Calculated properties

| compound | space group | method | computed band gap [eV] |
|---|---|---|---|
| Bi₆ZnO₄(AsO₄)₄ | P1 | hybrid DFT (HSE06) | 4.7 |
| ordered Mg₀.₅Cd₀.₅Se | P-4m2 | r²SCAN+rVV10 | 2.0 |